Computed values

PBEsol run on AgRh3Ni5 (Fmm2, orthorhombic) finished: DOS near E_F (about ±0.4 eV) = 1.481 states/eV per atom, spin polarization near E_F = -30.63 %, maximum site-projected spin moment = 0.725 μB
HSE06 run on LiErP4O12 (C2/c, monoclinic) (remark: 4f levels left out) finished: computed direct band gap = 8.11 eV
BEEF-vdW run on β-MoSi2 (P6_222, hexagonal), (10-10) biaxial strain, ε = -1.2% finished: lowest optical phonon frequency at Γ (imaginary shown as negative) = 193.1 1/cm
r2SCAN run on Mg2Pd3Al2 (R-3m, rhombohedral) finished: electronic density of states at the Fermi level N(E_F) = 0.27 per eV per atom
r2SCAN+rVV10 run on ZnTe(110)/Gd3GaO6(110) finished: ideal work of separation (W_sep) = 0.525 J m⁻², shortest interatomic distance across the interface = 1.98 Å, interface dipole potential step ΔV = 1.45 eV
r2SCAN run on Ti3GeN (Cmcm, orthorhombic), (130) face finished: γ_surf = 1.71 J m⁻²
r2SCAN run on TlGeF5 (C2/c) finished: avg. Bader vol. (Tl) = 28.9 Å^3, avg. Bader vol. (Ge) = 5.6 Å^3, avg. Bader vol. (F) = 14.8 Å^3
r2SCAN run on La11Mn3C18 (R-3, rhombohedral), (0001) face, outermost layer La, subsurface La9Mn3C18 finished: E_vac − E_F = 2.81 eV
r2SCAN run on K3SiF7 (P4/mbm, tetragonal) finished: highest longitudinal-optic (LO) polar mode frequency = 800 1/cm
r2SCAN run on Ti6Ni5Ga (P-1, triclinic) finished: net spin moment = 0.22 μB/atom
HSE06 run on wurtzite InSb, C_Sb defect finished: (-/0) acceptor level above the valence band = 0.03 eV, (-/0) acceptor level below the conduction band = 0.34 eV
r2SCAN+rVV10 run on CoAt2 (I-42d, tetragonal) finished: net spin moment = 0.00 μB/atom
r2SCAN+rVV10 run on HfNiSi (P4/nmm, tetragonal) finished: formation energy = -0.88 eV/atom
PBEsol run on Hg6SSe2Te3 (Pmm2, orthorhombic), at the lattice parameters of Cd6SSe2Te3 finished: arithmetic mean of the Voigt and Reuss shear moduli = 11.28 GPa, Hill-averaged Young's modulus = 31.56 GPa, Hill-averaged Poisson ratio = 0.398, polycrystalline P-wave velocity = 2.874 km s⁻¹, v_t (polycrystal) = 1.181 km s⁻¹, Debye temperature Θ_D from the average sound velocity = 127.5 K
r2SCAN+U run on TbMn2O5 (Pbam, orthorhombic) finished: avg. Bader vol. (Tb) = 13.3 Å^3, avg. Bader vol. (Mn) = 7.7 Å^3, avg. Bader vol. (O) = 11.9 Å^3
r2SCAN run on Mn2ZnGa (I4/mmm, tetragonal) finished: density = 7.24 g/cm3
r2SCAN+rVV10 run on MnTa2S6 (C2/m) finished: modulus of the Mn atomic spin moment with SO coupling = 3.12 μB
r2SCAN with HSE06 band edges run on Y3Al5O12 garnet, Ta_Y defect finished: PL FWHM (300 K, hole capture, initial charge +1) = 0.66 eV
HSE06 run on W2P4TeSe3 (Pm, monoclinic) finished: computed direct band gap = 1.06 eV
r2SCAN run on NiRhP (P4/nmm, tetragonal), dilute-limit Se incorporation (remark: it replaces P; with a chemical potential of -1.65 eV for the replaced atom) finished: enthalpy of dissolution of the solute from its elemental form = 0.51 eV
LDA run on TlMgBiBr6 (P312) finished: elastic stiffness constant C13 = 16.97 GPa, elastic stiffness constant C33 = 21.18 GPa, elastic stiffness constant C44 = 9.11 GPa, Hill-averaged Poisson ratio = 0.366, polycrystalline P-wave velocity = 2.433 km s⁻¹, v_t (polycrystal) = 1.119 km s⁻¹
r2SCAN run on ZrCoGe (Pnma, orthorhombic) finished: net spin moment = 0.00 μB/atom
LAK run on Rb2GeBr2I2 (I4/mmm, tetragonal), (001) biaxial strain, ε = -2% finished: mean atomic volume = 39.1 Å3/atom
r2SCAN + SOC run on Al4Sb3As (P-43m, cubic) (remark: The undoped crystal's own electrons and holes change the coefficient by 10 μV/K or more up to 10¹⁸ per cm³ at 900 K, and the second set's often at heavier doping and lower temperature too. Those values hang on the gap, and on giving electrons and holes the same relaxation time. r2SCAN usually makes a gap too narrow. HSE06 gives these bands a gap of 1.23 eV) finished: σ/τ at zero doping and T = 600 K = 0.00023 ×10¹⁸ per Ω m s, σ/τ at zero doping and T = 900 K = 0.011 ×10¹⁸ per Ω m s